Calculated properties

Calculations on neodymium iron gallium selenide (Nd3FeGaSe7) [P63] with r²SCAN yield a largest local spin moment inside an atomic sphere, neglecting 4f moments of 3.39 Bohr magnetons, an avg. spin splitting (VBM − 1 eV to VBM) of 0.023 eV, an average spin splitting within 1 eV above the conduction band minimum of 0.011 eV and an E(best non-AM order) − E(best AM order) of -0.1 meV per magnetic atom.